Simulation summary

VASP (PBE+U) predicts that the C center in a 700 nm layer of Ga21In15N36 doped at 1·10¹⁷ cm⁻³ has a level above the valence edge of 0.6839 eV and an open-circuit voltage of 1.49 V.
VASP (PBE+U) predicts that Cd in AlN has a level above the valence edge of 1.086 eV, a barrier to hole capture of 0.351 eV and a DLTS peak temperature of 547 K.
VASP (HSE06 on PBE+U geometries) predicts that Sr in 1000 nm of Ga19In17N36, doped to 7e16 cm⁻³ has a level above the valence edge of 0.7932 eV, a log10 of the SRH lifetime of -9.40 s, an open-circuit voltage of 1.16 V and a log10 of the dark current of -13.8 A/cm².
VASP (PBE+U) gives 10-nm-thick Sr-doped Ga17In19N36 a level above the valence edge of 0.7611 eV, a barrier to electron capture of 0.0756 eV and a log10 of the SRH lifetime of -9.19 s.
HSE06 with charge correction, and PBE+U band edges corrected to HSE06 predicts that Al4Ga26In6N36:Ca has a level above the valence edge of 0.6154 eV and a luminescence energy of 1.61 eV.
VASP (PBE+U) predicts that Li–O in 10 nm of Al5Ga12In19N36 has a level above the valence edge of 0.7883 eV, a log10 of the SRH lifetime of -9.07 s and a log10 of the internal quantum efficiency at 10 A/cm² of -2.03 %.
VASP (HSE06 on PBE+U geometries) predicts that GaN:C has a level above the valence edge of 0.9577 eV, a barrier to hole capture of 0.203 eV, a log10 of the hole capture coefficient of -6.83 cm³/s and a luminescence energy of 1.93 eV.
VASP (HSE06 on PBE+U geometries) gives 10-nm-thick C-doped Ga20In16N36 a level above the valence edge of 0.9187 eV, a barrier to electron capture of 0.160 eV, a log10 of the SRH lifetime of -8.31 s and an internal quantum efficiency at 1000 A/cm² of 30.6 %.